Calculated properties

PET-OMat-S (machine-learned potential) run on Ni₂GeSi (space group P2₁/m, No. 11) finished: conventional cell volume (8 atoms) = 103.2 Å³
r²SCAN+rVV10 run on rock-salt HgO (space group Fm3̄m, No. 225) finished: conventional cell volume = 113.0 Å³, number of atoms in the cell = 8
PBEsol run on L12 Sn₃La (space group Pm3̄m, No. 221) finished: conventional cell volume = 106.3 Å³, number of formula units Z = 1
LDA run on NiTi₂HfSi₄ (space group Pm, No. 6) finished: conventional cell volume (8 atoms) = 115.3 Å³
SevenNet-l3i5 (machine-learned potential) run on Zn₆Mg₂Cs₂As₅P (space group Fmm2, No. 42) finished: conventional cell volume = 1582 Å³, number of formula units Z = 4
PET-OMat-S+D3(BJ) (machine-learned potential) run on Re₂CaO₈ (space group P3̄m1, No. 164) finished: conventional cell volume = 179.2 Å³, number of atoms in the cell = 11
PET-OMAD-S (machine-learned potential) run on In4PAsBi2 (space group P-42m) finished: conventional cell volume (8 atoms) = 255.5 Å³
LDA run on CuPt-ordered AlGaAs₂ (space group R3m, No. 160) finished: conventional cell volume (hexagonal axes) = 268.3 Å³, number of formula units Z = 3, volume per atom = 22.36 Å³